Simulation summary

- Ni7Pd3 (space group C2/m): DFT (r2SCAN) net spin moment 0.67 μB/atom
- YPdGe (space group Pnma): DFT (r2SCAN) net spin moment 0.00 μB/atom
- Hf2Fe3Ga4 (space group Fmmm): DFT (r2SCAN) net spin moment 0.57 μB/atom
- NiPbF6 (space group R-3): DFT-PBEsol net spin moment 0.25 μB/atom
- Na2CeCrSe4 (space group P2/m): DFT (r2SCAN) net spin moment 0.50 μB/atom
- CsBaNpO4 (space group I4mm): r²SCAN+U net spin moment 0.29 μB/atom
- V2MoS5Te (space group P3m1): HSE06+D3(BJ) net spin moment 0.24 μB/atom
- Pb2CdPuO6 (space group C2/m): DFT (r2SCAN) net spin moment 0.00 μB/atom
- La2O2Se (space group I4/mmm): r²SCAN+rVV10 net spin moment 0.00 μB/atom
- TiFe4Ir (space group F-43m), +2.4% [001] uniaxial strain: hybrid DFT (HSE06) (remark: doubtful) net spin moment 1.83 μB/atom
- EuMn2O3 (space group P-3m1): r²SCAN+U net spin moment 0.00 μB/atom
- Re2OCl8 (space group C2/m): r²SCAN+rVV10 net spin moment 0.00 μB/atom
- Sc12Fe6Bi (space group Im-3): DFT (r2SCAN) net spin moment 0.37 μB/atom
- Fe2InGe (space group Fm-3m): WC (remark: not the ground state) net spin moment 0.72 μB/atom
- Zr4Mo7TeO32 (space group P1): r²SCANh net spin moment 0.00 μB/atom
- MnV2S4 (space group P-1): DFT-PBEsol (remark: not the ground state) net spin moment 0.00 μB/atom